GGA-PBE predicts that SbNb2VO10 (space group Pm) has a cell volume V of 189.4 Å³ and a number of atoms in the cell of 14.
r²SCAN predicts that YCaCuNa2S4 (space group P-42m) has a volume of the conventional unit cell (9 atoms) of 227.1 Å³.
SCAN predicts that SnVRh2 (space group I4/mmm) has a unit cell volume (8 atoms) of 120.2 Å³.
r2SCAN+rVV10 gives Ga2Bi2S3Te3 (space group R3m) a volume of the unit cell (hexagonal axes, 30 atoms) of 792.9 Å³.
HSE06+D3(BJ) gives 2H-niobium ditelluride (space group P63/mmc) a unit cell volume of 146.9 Å³, a number of formula units Z of 2 and a volume per atom of 24.48 Å³.
PET-OMAD-S (machine-learned potential) predicts that rock-salt LiBr (space group Fm-3m) has a unit-cell volume of 158.4 Å³, a number of formula units Z of 4 and a volume per atom of 19.80 Å³.
HSE gives delafossite cuprous aluminate (space group R-3m) a cell volume (hexagonal axes) of 119.5 Å³ and a number of formula units Z of 3.
r2SCAN+D4 predicts that CdSb2Br2 (space group R-3m) has a conventional cell volume (hexagonal axes) of 492.9 Å³ and a number of formula units Z of 3.
r2SCAN+rVV10 gives PaCs3Se4 (space group Cmmm) a unit cell volume (Z = 2) of 619.0 Å³.
PET-OMAD-S (machine-learned potential) predicts that rock-salt lead selenide (space group Fm-3m) has a unit cell volume of 227.5 Å³, a number of formula units Z of 4 and a volume per atom of 28.44 Å³.
optB86b-vdW gives lithium hafnate (space group Cmmm) a cell volume V of 126.8 Å³, a number of formula units Z of 2 and a volume per atom of 10.57 Å³.
GGA-PBEsol gives La3Si7 (space group Cmmm) a conventional cell volume of 422.5 Å³, a number of formula units Z of 2 and a volume per atom of 21.13 Å³.
GGA-PBEsol predicts that ZnNi6Ge (space group P4/mmm) has a volume of the conventional unit cell of 87.57 Å³ and a number of formula units Z of 1.
GGA-PBEsol predicts that platinum(II) sulfide (space group P42/m) has a volume of the unit cell of 268.6 Å³, a number of atoms in the cell of 16 and a volume per atom of 16.78 Å³.
r2SCAN+rVV10 predicts that SnYKBr6 (space group P-31c) has a unit cell volume (18 atoms) of 650.0 Å³.
GGA-PBEsol predicts that Ti2N2Se (space group P-3m1) has a cell volume (5 atoms) of 62.80 Å³.